Simulation summary

[DFT-r2SCAN] Nb6Pt3CuNi2 (space group C2/m), at 5 GPa: maximum distance from Ni to its first-shell neighbors = 2.787 angstrom, relative volume variation = -2.154 %